DFT results

With DFT (PBE), we obtain for PbGa$_{2}$ [Fd-3m] a unit-cell volume of 564.7 Å³ and a number of formula units Z of 8.